{"compound": "TaO5As", "space_group": "Pnma, No. 62", "method": "DFT (PBEsol)", "total magnetic moment per formula unit [μB]": 0.00}